First-principles data

1. CaTa2O6 (Fm-3m): DFT-HSE06 computed band gap 3.6 eV [experiment: CaTa2O6 (phase not stated): band gap 4.0 eV]
2. AlGa3Se2S2Te2 (P1): DFT-r2SCAN density 4.317 g/cm³, mean distance to the nearest neighbour 2.383 Å, lattice constant a 7.196 Å, lattice constant b 7.215 Å, lattice constant c 7.237 Å, mean distance from Ga to its 4 nearest neighbours 2.444 Å
3. FeCu12In3 (P4/mmm), +3% uniaxial strain along [100]: DFT-HSE06 (remark: doubtful: the run may have ended in a false, metastable or unconverged electronic or spin state) density of states within about 0.4 eV of the Fermi level 0.259 states/eV per atom, spin polarisation near the Fermi level -15.30 %, largest spin moment on one atom 3.059 μB
4. (20-21)-oriented 1T-GeTe2 surface (P-3m1): r²SCAN+D4 surface energy 0.1 J/m²